Calculated properties

HSE06 gives rhombohedral NaAuF$_{6}$ (R$\bar{3}$m, #166) (at 1.5 GPa) a volume of 13.5 Å³ per atom.

HSE06 gives a defect pair of an oxygen monovacancy and a substitutional yttrium impurity at the hafnium site in tetragonal HfSiO$_{4}$ (I4$_{1}$/amd, #141) an E$_{bind}$ for E$_{F}$ at the VBM (> 0 is attractive) of 0.67 eV, an E$_{bind}$ for E$_{F}$ at midgap (> 0 is attractive) of 0.41 eV and an E$_{bind}$ for neutral pair from neutral constituents (> 0 is attractive) of 3.45 eV.

r2SCAN predicts that orthorhombic MnCo$_{5}$ (Cmmm, #65) has a hyperbolic spectral bandwidth Δ(ħω) of 0.00 eV and a mean imaginary dielectric constant ε₂ due to interband transitions at wavelengths of 800 to 2500 nm of 31.

r2SCAN predicts that γ′-Ni3Al (Pm-3m) has a modulus of rigidity of 102 GPa, a Young's modulus E of 261 GPa, a ν of 0.28, a theoretical density of 7.69 g/cm³, a bulk modulus (K) of 203 GPa and an elastic anisotropy index Aᵁ of 1.4. Experimentally, Ni3Al (Pm-3m) has a shear modulus of 77 GPa (γ', polycrystalline average), a Young's modulus of 200 GPa, a Poisson's ratio of 0.305 (polycrystal, 298 K), a density of 7.5 g/cm³ and a bulk modulus of 174 GPa.